C3S2 (tricarbon disulfide) (space group Cmce, no. 64), at 0.5 GPa by r2SCAN+D3(BJ) -> lowest zone-centre optic mode frequency (negative when imaginary) 29.51 1/cm
V2PaScO8 (space group I-4, no. 82) by r²SCAN -> basal-plane hole effective mass 4.5 m0, mh* (∥ c) 1.2 m0
LaSiP3 (space group P21/c, no. 14), at 600 K by r²SCAN -> third-order force as a percentage of the second-order force for classical thermal displacements 24, percent of heat-carrying phonon scattering due to four-phonon processes 9, off-diagonal contribution to lattice thermal conductivity in percent 8
Pt3Mg2La3 (space group P63/mcm, no. 193) by r²SCAN -> dip position in the reflection spectrum 440 nm, R at the reflectance dip 39 %